DFT results

| formula | space group | method | remark | result |
|---|---|---|---|---|
| Bi2InSe4I | Cmcm | r2SCAN+rVV10 | - | magnetic moment per formula unit 0.00 μB |
| Fe2O3 | P-1 | r2SCAN+U | - | magnetic moment 0.00 μB/formula unit |
| rhombohedral Hg6Cd | R-3, #148 | DFT-LDA | - | magnetic moment per formula unit 0.00 μB |
| Li2(NH2)Br | Pm | HSE06+D3 | - | net moment per formula unit 0.00 μB |
| Cr2(SO4)3 | R-3 | HSE06 hybrid DFT | in its own antiferromagnetic order | net magnetic moment 0.00 μB per formula unit |
| cubic Fe3AgN | Pm-3m, #221 | r2SCAN meta-GGA | - | net moment 8.09 μB/formula unit |
| monoclinic NaCaLa2Rh4O12 | Pm, #6 | r2SCAN meta-GGA | - | total magnetic moment 3.0 μB/formula unit |
| Fe5PtNi6 | Cmmm | DFT (PBEsol) | another spin order may be lower | net magnetisation 17.45 μB per formula unit |
| orthorhombic SiCO4 | Pmn21, #31 | r2SCAN+rVV10 | - | total spin moment 0.00 μB/formula unit |
| hexagonal Zr4As5 | P63/mmc, #194 | r2SCAN meta-GGA | - | total spin moment 0.00 μB/formula unit |
| rhombohedral Ti3TaNb3Mo | R3m, #160 | r2SCAN+rVV10 | - | magnetic moment 0.00 μB/formula unit |
| Mn2AsO6 | P1 | r2SCAN+U | - | magnetic moment per formula unit 0.00 μB |
| orthorhombic Nb5Te | Cmmm, #65 | r2SCAN meta-GGA | - | total spin moment 0.00 μB/formula unit |
| trigonal Ag2BaSe2 | P-3m1, #164 | r2SCAN+rVV10 | - | net magnetic moment 0.00 μB per formula unit |
| NaCl-type BaPo | - | HSE06 hybrid DFT | - | total magnetic moment 0.00 μB/formula unit |
| cubic InPuF6 | Fm-3m, #225 | r2SCAN meta-GGA | - | magnetic moment per formula unit 5.00 μB |
| monoclinic HfTiTa4O8N4 | P21, #4 | HSE06 hybrid DFT | - | total spin moment per formula unit 0.00 μB |
| monoclinic Na3Cu2OsO6 | C2/m, #12 | r2SCAN meta-GGA | - | net magnetic moment 0.00 μB/formula unit |
| skutterudite LaRu4P12 | - | DFT (PBEsol) | - | net moment per formula unit 0.00 μB |
| Heusler VFe2Sn | - | DFT (PBE) | not the ground state; doubtful | magnetic moment 0.93 μB/formula unit |
| orthorhombic RuV2O7 | Cmcm, #63 | r2SCAN+rVV10 | - | total magnetic moment 0.00 μB/formula unit |
| tetragonal CrBr2 | P42/mnm, #136 | TM | - | net magnetic moment 4.00 μB per formula unit |
| rhombohedral Ca3Sc4O9 | R3, #146 | r2SCAN meta-GGA | - | magnetic moment 0.00 μB/formula unit |
| Al6Ge5 | R-3c | r2SCANh | - | net moment 0.00 μB/formula unit |